Task: estimate the r2SCAN result for Lu2CrFeO6 [P21/c] (remark: another spin order may be lower).
Answer: total spin moment 2.0 μB/formula unit

Q: What does revPBE give for TiIrO3 [R3c] (remark: another spin order may be lower)?
A: The total spin moment is 0.95 μB/formula unit.

Task: estimate the r²SCAN+U result for Cu2FeO2(BO3) ludwigite.
Answer: total spin moment 0.00 μB/formula unit

Task: estimate the PBE result for YC4 [Pbam].
Answer: total spin moment 0.00 μB/formula unit

Task: estimate the r²SCAN+rVV10 result for NiSn17Se36 [P-3m1].
Answer: total spin moment 0.00 μB/formula unit

Q: What does r2SCAN give for Mn3NTe [Pm-3m]?
A: The total spin moment is 0.00 μB/formula unit.

Q: What does r2SCAN give for Hf12N13 [R-3]?
A: The total spin moment is 0.00 μB/formula unit.

Task: estimate the r²SCAN+rVV10 result for MoS2 [C2/m].
Answer: total spin moment 0.00 μB/formula unit

Q: What does r²SCAN+rVV10 give for IrP2 [P21/c]?
A: The total spin moment is 0.00 μB/formula unit.

Q: What does r²SCAN+D4 give for HfTi4Te10 [P-3m1]?
A: The total spin moment is 0.00 μB/formula unit.

Q: What does r2SCAN give for HgZn(SCN)4 [I-4]?
A: The total spin moment is 0.00 μB/formula unit.

Task: estimate the r²SCAN+rVV10 result for TcBr3Cl [Cc].
Answer: total spin moment 0.00 μB/formula unit

Q: What does HSEsol give for ZrScFePd [I4/mmm] (remark: another spin order may be lower)?
A: The total spin moment is 1.73 μB/formula unit.

Q: What does PBEsol give for ZrCrAl6 [P4/mmm]?
A: The total spin moment is 1.58 μB/formula unit.

Task: estimate the r²SCAN+U result for Sr12CoMo11O48 [C2] (remark: the magnetic order is undecided).
Answer: total spin moment 3.00 μB/formula unit

Task: estimate the PBEsol result for Zr3FeRh2 [P4/mmm].
Answer: total spin moment 0.69 μB/formula unit

Task: estimate the r2SCAN result for Er4CuS3 [Cmmm] (remark: 4f moments left out).
Answer: total spin moment 0.00 μB/formula unit

Task: estimate the r2SCAN result for Mn3SiB [P-6m2].
Answer: total spin moment 0.00 μB/formula unit

Q: What does HSE06 give for PbCrO3 [Pm-3m] (remark: not the ground state)?
A: The total spin moment is 2.0 μB/formula unit.

Task: estimate the rev-vdW-DF2 result for SrIr2O6 [P-31m] (remark: other calculations of this phase find no net moment).
Answer: total spin moment 1.78 μB/formula unit

Task: estimate the r2SCAN result for Na2ZrO3 [C2/m].
Answer: total spin moment 0.00 μB/formula unit

Q: What does r2SCAN give for Ti4(CN2)N4 [Immm] (remark: the magnetic order is undecided)?
A: The total spin moment is 0.52 μB/formula unit.

Task: estimate the HSE06 result for Y2Mo4O15 [P21/c].
Answer: total spin moment 0.00 μB/formula unit

Q: What does HSEsol give for BiTh3Se4Cl [Amm2]?
A: The total spin moment is 0.00 μB/formula unit.

Q: What does r²SCAN+rVV10 give for Ca2BiBr [R-3m]?
A: The total spin moment is 0.00 μB/formula unit.

Task: estimate the r2SCAN result for Sr7Pd24ZrO32 [Im-3].
Answer: total spin moment 0.00 μB/formula unit

Task: estimate the r²SCAN+U result for NiAlCrO4 [P4122].
Answer: total spin moment 0.00 μB/formula unit

Task: estimate the PBEsol result for Nb3Ni3C [Fd-3m].
Answer: total spin moment 0.00 μB/formula unit

Q: What does r²SCAN+D3 give for Be(NH2)2 [Ibam]?
A: The total spin moment is 0.00 μB/formula unit.

Q: What does r²SCAN+rVV10 give for LaThSb2 [R-3m]?
A: The total spin moment is 0.00 μB/formula unit.

Task: estimate the HSEsol result for FrKAu2Cl6 [P21/m].
Answer: total spin moment 0.00 μB/formula unit

Q: What does r²SCAN+rVV10 give for CaNiSb [F-43m]?
A: The total spin moment is 0.00 μB/formula unit.